DFT results

Formula	Space group	Functional	Maximum M2 (longitudinal acoustic mode) [10⁻¹⁵ s³/kg]	Maximum Brillouin figure of merit n⁷p²/(ρv) [10⁻⁹ m² s/kg]	dn_avg/dP [10⁻³ per GPa]	Stress-optical constant C_max [per TPa]
CdIn₂Se₂S₂	P-42m, No. 111	r2SCAN+rVV10	41.44	901	25.35	48.42
KScS₂	P6₃/mmc, No. 194	r2SCAN+rVV10	2.86	278	10.01	3.78